Computed values

A15 Mo3Ga (Pm-3n) by DFT (r2SCAN) => elastic shear modulus 127 GPa, Young's modulus 325 GPa
TaNb2W (P4/mmm) by DFT (r2SCAN) => minimum niobium–tungsten bond distance d_min 2.83 Å, minimum tantalum–niobium bond distance d_min 2.83 Å
monoclinic Sc3Ag2Sn4 (C2/m) by DFT (r2SCAN) => elastic constant C44 49.3 GPa, elastic constant C55 45.4 GPa, elastic constant C66 33.5 GPa, elastic constant C15 -0.8 GPa, elastic constant C25 -4.5 GPa, elastic constant C35 -2.0 GPa
zircon-type scandium vanadate, Cl(O) defect by hybrid DFT (HSE06) (remark: further charges may be stable) => emission bandwidth at 300 K for hole capture by a center of charge 0 0.73 eV
YSc2Al2 (P4/mbm) by DFT (r2SCAN) => reflectivity (450 nm) 40 %, reflectivity (550 nm) 44 %, reflectivity (633 nm) 51 %, reflectivity (650 nm) 52 %
cubic MgZrIrIn (F-43m) by DFT (r2SCAN) => lowest q = 0 optical phonon frequency ν_opt (minus sign if imaginary) 127.4 1/cm, average high-frequency dielectric constant 18.59, n_∞ (orientational average) 4.312, linear birefringence (e-ray index minus o-ray index) 0.000
D024 TiPt3 (P63/mmc), p-type conduction by r2SCAN+SOC (remark: The undoped crystal's own electrons and holes change the coefficient by 10 μV/K or more up to 10²¹ per cm³ at 300 K, up to 10²¹ at 600 K and up to 10²¹ at 900 K, and the second set's often at heavier doping and lower temperature too. Those values, of which some even have their sign reversed, hang on the overlap, and on giving electrons and holes the same relaxation time. HSE06 gives these bands no gap) => S at carrier concentration 1e+18 cm⁻³ and T = 900 K 42 μV/K, S at carrier concentration 1e+19 cm⁻³ and T = 900 K 42 μV/K, S at carrier concentration 1e+20 cm⁻³ and T = 900 K 45 μV/K, S at carrier concentration 1e+21 cm⁻³ and T = 900 K 72 μV/K
orthorhombic Y6Ag5 (Immm) by DFT (r2SCAN) => L* (CIELAB colour) 74, color coordinate a* 3, b* value 13, chroma in the CIE L*a*b* colour space 13
triclinic C10H11NO4 (P-1) by r2SCAN+rVV10 => n(C 2p) per atom summed over filled states 2.6, band center ε_2p − E_VBM of occupied C states -4.86 eV, n(H 1s) per atom summed over filled states 0.7, band center ε_1s − E_VBM of occupied H states -5.21 eV, n(O 2p) per atom summed over filled states 4.6, band center ε_2p − E_VBM of occupied O states -3.59 eV
tetragonal Au14ZnSn (P4/mmm) by DFT (r2SCAN) => average interband contribution to Im(ε) in the 800–2500 nm range 32
triclinic C16H12N2O8 (P-1), V(C) defect, chemical potentials from equilibrium with the compound's decomposition products, position 2i, (x, y, z) = (0.31, 0.14, 0.06) by r2SCAN+rVV10 with HSE06 band edges => defect formation energy of the 0 charge state for E_F at the valence band edge 0.33 eV
monoclinic Sr2In2O5 (C2/m), In(Sr) defect by hybrid DFT (HSE06) (remark: further charges may be stable) => trap level E_t − E_v (+/0) 3.01 eV, trap depth E_c − E_t (+/0) 0.02 eV
tetragonal SrNiPtSi2 (I-4m2) by DFT (r2SCAN) => average volume per atom 17.6 A^3/atom
cubic MnGa4 (Im-3m), Pt(Mn) defect, substituted fraction x = 1/8 by DFT-PBEsol (remark: doubtful) => net spin magnetic moment per cell 2.498 μB
Mo5C2 (C2/c) by DFT (r2SCAN) => unscreened Drude plasma energy 3.66 eV, lowest unscreened intraband plasma energy over electric-field directions 3.25 eV, fraction of incident sunlight absorbed by an opaque specimen 38 %, visible light transmission (VLT) through a 10 nm film 16 %, average interband contribution to Im(ε) in the 800–2500 nm range 56
tetragonal Cs2IrBr4Cl2 (I4/mmm) by r2SCAN+rVV10 => phonon free energy at 50 K 20 meV per atom, phonon free energy at 100 K 12 meV per atom, phonon free energy at 200 K -18 meV per atom, phonon free energy at 298 K -59 meV per atom, phonon free energy at 600 K -229 meV per atom, phonon free energy at 1000 K -515 meV per atom